compound	space group	functional	orientation-averaged linear expansion coefficient α(300 K) [ppm/K]	full-QHA average linear expansion coefficient α at room temperature [ppm/K]	average Gruneisen parameter at room temperature	thermal pressure coefficient at room temperature [MPa/K]	zero-point volume expansion [% of volume]	300 K volume [Å³/atom]
In3Te4	R-3m	r²SCAN+rVV10	19.9	27.0	1.36	1.8	0.31	31.55